Q: What does r2SCAN+rVV10 give for a film of LiRhO2(0001) on CuInS2(101)?
A: The work of separation W_sep is 0.432 J/m^2, the shortest distance across the interface is 2.42 Å and the potential step due to the interface dipole is -2.14 eV.